Calculated properties

Q: What does r²SCAN+rVV10 with HSE06 band edges give for an O monovacancy in Te2SO7 in Pmn2_1 (Wyck. 2a, frac. coords. 0 0.06 0.09) (remark: further charges may be stable; The perfect crystal gains by a distortion that a defect or a carrier set off in another calculation, so it is probably unstable at 0 K, and these numbers are for the undistorted form)?
A: The (2+/0) level relative to the valence band maximum is 1.74 eV and the (2+/0) level's depth below the conduction band minimum is 2.71 eV.

Q: What does HSE06, on the structure from r²SCAN+U, of the electrons alone, at long wavelengths give for perovskite-type CdVO3?
A: The optical refractive index is 2.526 and the birefringence magnitude is 0.149.

Task: estimate the r²SCAN+rVV10 result for K2CeSe3 in C2/m.
Answer: formation enthalpy -1.7 eV atom⁻¹

Task: estimate the PBEsol+DMFT at 600 K with a fixed double counting result for tetragonal CuCr2O4 in I4_1/amd (double counting: fixed, bands: pbesol, kelvin: 600).
Answer: DMFT magnetic-ion character of the band-edge states (lesser of the two edge values, 0 if there is no gap or a broad band defines it) 16 %

Q: What does HSE06 give for a N atom occupying an O lattice site in β-Ga2O3 in C2/m?
A: The metastable (4+/3+) level relative to the valence band maximum is 1.07 eV, the metastable (4+/3+) level's depth below the conduction band minimum is 3.11 eV, the metastable (3+/2+) level relative to the valence band maximum is 0.87 eV and the metastable (3+/2+) level's depth below the conduction band minimum is 3.31 eV.

Task: estimate the r²SCAN result for MgGaAlTe4 in I-4.
Answer: incompressibility 30 GPa

Q: What does GGA-PBEsol give for BaLaZn3In in P3m1?
A: The lowest zone-centre optic mode frequency (negative when imaginary) is 44.15 cm-1.

Q: What does HSE06 give for SrFe4O8 in P-1?
A: The highest Fe on-site moment magnitude within atom-centered spheres is 4.05 μB and the highest O on-site moment magnitude within atom-centered spheres is 0.18 μB.

Q: What does r²SCAN+rVV10 give for Mg3Al2Si3N8 in P2_1?
A: The total magnetic moment per atom is 0.0 Bohr magnetons per atom.

Task: estimate the r²SCAN result for NdZn11 in I4_1/amd.
Answer: modulus of rigidity (G) 57.8 GPa, tensile modulus 144 GPa, Poisson coefficient 0.25, mass density 7.72 g/cm3, modulus of hydrostatic compression 94.9 GPa and Ranganathan–Ostoja-Starzewski anisotropy index 0.04

Q: What does r²SCAN give for HfIr3 on GaN(000-1)?
A: The specific interface energy γi is 1.64 J m⁻².

Q: What does HSE06 give for TiTa2Ru6Al3 in P-3m1?
A: The density of states within about 0.4 eV of the Fermi energy is 0.384 states/eV per atom.

Q: What does HSE06 + spin-orbit coupling give for BaGa2H2 in P-3m1?
A: The undoped Seebeck coefficient at 300 K in the density-of-states scattering model is 9 μV K⁻¹, the undoped Seebeck coefficient at 600 K in the density-of-states scattering model is 17 μV K⁻¹ and the undoped Seebeck coefficient at 900 K in the density-of-states scattering model is 12 μV K⁻¹.

Q: What does r²SCAN give for Ca3In3Al in C2/m?
A: The average atomic basin volume of calcium from Bader analysis is 16.5 Å^3, the average atomic basin volume of indium from Bader analysis is 42.0 Å^3 and the average atomic basin volume of aluminum from Bader analysis is 23.9 Å^3.

Q: What does r²SCAN give for MgHgSi2P4 in I-4 (600 K)?
A: The phonon thermal conductivity in the a direction inside one 100 nm grain is 2.0 W m⁻¹ K⁻¹, the κL ∥ b (within one 100 nm grain) is 2.0 W m⁻¹ K⁻¹ and the intragranular κ_lat along the c axis (grain size 100 nm) is 1.7 W m⁻¹ K⁻¹.

Q: What does r²SCAN give for CaAu4Ga2Sn in R-3m?
A: The absolute value of the nuclear quadrupole coupling constant of gallium is 45.7 MHz, the highest zero-field quadrupole resonance frequency of the Ga nuclei is 22.9 MHz, the electric field gradient (EFG) Vzz at tin nuclei is 0.36 ×10²¹ V/m² and the (Vxx − Vyy)/Vzz at the Sn site is 0.00.